Within HSE06, Ba6ZnSn3Nb2O18 [I4/mmm, tetragonal] (carriers: holes) (remark: or more) is found to have a hole mass in HSE06, in the heaviest direction of 50 mₑ.